First-principles data

Calculations on HgNa2Ge (P6_3/mmc) with r2SCAN+rVV10 yield a computed bandgap energy of 0.00 eV. With HSE06, we obtain for CdRb3H5 (I4/mcm) a computed bandgap energy of 4.16 eV. With r²SCAN, we obtain for Re3Ta3O (Fd-3m) a computed bandgap energy of 0.00 eV. Calculations on PuNpNa2Cl8 (P2/m) with r2SCAN+U yield a computed bandgap energy of 1.47 eV. Calculations on C20H10N4S2 (P-1) (at 3 GPa) with B3LYP yield a computed bandgap energy of 1.36 eV. With r2SCAN+U+rVV10, we obtain for VCaBr4 (C2/m) a computed bandgap energy of 3.05 eV. Calculations on Sb3Te4 (P6_3/m) with rMS-RPBEl yield a computed bandgap energy of 0.00 eV. With HSE06, we obtain for FeCd2GeO4 (P1) a computed bandgap energy of 1.66 eV.